Task: estimate the HISS+SOC result for F₃NSr₃ [No. 11].
Answer: unit cell volume (Z = 2) 259.2 Å³